Calculated properties

Hf2ZrCrN4 in Pmmm
functional: DFT (r2SCAN)
formation energy per atom: -1.6 eV per atom

P63/mcm Ta5N6(10-10) on Cmcm Ca3VN3(100)
functional: r²SCAN+rVV10 with HSE06 band edges
remark: this method failed a lab check: a barrier's change between two metals on one substrate
electron barrier height: 1.30 eV
hole barrier height: 0.611 eV

Ac2Cu2O5 in C2/m
functional: r²SCAN+U
energy above the convex hull: 44 meV per atom
mass per unit volume: 7.95 g/cm³
formation energy per atom including spin-orbit coupling: -2.393 eV per atom

Na6ZnGe2 in C2/m
functional: hybrid DFT (HSE06)
theoretical band-gap energy: 0.0 eV

Sc9Mg5Ni4 in P4/mmm
functional: DFT (r2SCAN)
average net Bader charge per Sc atom: 1.24 e
average net Bader charge per Ni atom: -2.78 e

NaLiV2Mo2O12 in P-1
functional: hybrid DFT (HSE06)
theoretical lowest direct bandgap: 4.34 eV

Ir2Zn2Ga in P4/mbm
functional: DFT (r2SCAN)
Vzz at the Zn nucleus: 6.50 ×10²¹ V/m²
asymmetry parameter η of the Zn EFG tensor: 0.81
Zn quadrupolar coupling constant CQ (absolute value): 19.2 MHz
highest ν_NQR(Zn): 5.23 MHz
Vzz at the Ga nucleus: 20.5 ×10²¹ V/m²
asymmetry parameter η of the Ga EFG tensor: 0.00

MnGeN2 in Pna2_1, Be interstitial
functional: DFT (r2SCAN)
remark: with the framework broken
binding energy for single-Be insertion: -1.97 eV

CaMgPd2Ge2 in P-3m1
functional: DFT (r2SCAN)
remark: metallic, and in good metals electrons carry most of the heat
electronic thermal conductivity κe at 300 K estimated using the Wiedemann-Franz law: 29 W/m-K
Pugh's ductility index (B/G): 2.22
speed of sound (longitudinal): 4.54 km/s
shear wave velocity: 2.41 km/s
Debye velocity: 2.69 km/s
Debye temp.: 301 K
minimum lattice thermal conductivity κ_min: 0.73 W/m-K

GeSb6S10 in R-3m
functional: r²SCAN+rVV10
lattice parameter along the a axis: 3.877 Å
cell parameter along the c axis: 93.02 Å
mass per unit volume: 4.623 g/cm³
average nearest-neighbour interatomic distance: 2.692 Å
shortest Ge–X distance (X in the first shell): 2.705 Å
distance from Ge to its farthest first-shell neighbor: 2.705 Å

Na3Zn2AuO6 in C2/m
functional: DFT (r2SCAN)
energy above the convex hull: 0.0 meV per atom
atomization energy per atom: 3.51 eV per atom
mass per unit volume: 6.19 g/cm³
formation energy per atom including spin-orbit coupling: -1.306 eV per atom

SmCoC2 in Amm2
functional: DFT (r2SCAN)
volume: 13 Å³ per atom

YTa3N6 in P2_1/m
functional: HSE06 + SOC
electrical conductivity per relaxation time σ/τ of the undoped material at 600 K: 1.8e-05 ×10¹⁸ per Ω m s
electrical conductivity per relaxation time σ/τ of the undoped material at 900 K: 0.0022 ×10¹⁸ per Ω m s

Nb6Sn5 in Immm
functional: DFT (r2SCAN)
formation energy per atom: -0.2 eV per atom

Zr2AgIn in I4/mmm
functional: DFT (r2SCAN)
net magnetization: 0.0 μB/atom

Ba2Mg6PdGa in R-3m
functional: DFT (r2SCAN)
R(450 nm): 60 %
R(550 nm): 65 %
R(633 nm): 62 %
R(650 nm): 61 %

HfSiO4 in I41/amd, Al on Si's site next to La on Hf's site
functional: hybrid DFT (HSE06)
remark: Al_Si–La_Hf can rearrange into a lower defect
pairing energy (isolated defects minus complex) for (Al_Si-La_Hf)^{1-} from Al_Si^{0} + La_Hf^{1-}: 0.08 eV

C3H7BaN3O3S3 in P2_1/c
functional: r²SCAN+rVV10
Vzz at the Ba nucleus: -3.25 ×10²¹ V/m²
asymmetry parameter η of the Ba EFG tensor: 0.93
Ba quadrupolar coupling constant CQ (absolute value): 18.5 MHz
highest ν_NQR(Ba): 10.5 MHz

Hf3CoAl3Ge2 in P-62m
functional: DFT (r2SCAN)
bulk modulus B0: 136 GPa

BiTiNbO6 in P-31c
functional: r²SCAN shifted to the HSE06 gap
long-wavelength refractive index: 2.38
high-frequency dielectric constant ε∞: 5.67
589 nm refractive index: 2.49
optical birefringence (λ → ∞): 0.056
birefringence value (Δn) at λ = 589 nm: 0.053
Abbe no.: 16

CaAl2Te4 in P-42m
functional: DFT (r2SCAN)
remark: doubtful
direction-averaged hole mass mh (harmonic mean): 0.870 mₑ

Cs2Pr2ZrSe6 in C2/m
functional: r²SCAN+rVV10
remark: 4f levels left out
theoretical lowest direct bandgap: 2.05 eV

Co2FeGa in P4/mmm
functional: DFT (LDA)
net magnetization: 1.2 μB/atom
observed: Co2FeGa (Fm-3m): saturation moment per atom 1.29 μB (at 4.2 or 5 K)

LiBaInF6 in P-31c
functional: r²SCAN shifted to the HSE06 gap
long-wavelength refractive index: 1.45
high-frequency dielectric constant ε∞: 2.09
589 nm refractive index: 1.45
optical birefringence (λ → ∞): 0.002
birefringence value (Δn) at λ = 589 nm: 0.002
Abbe no.: 87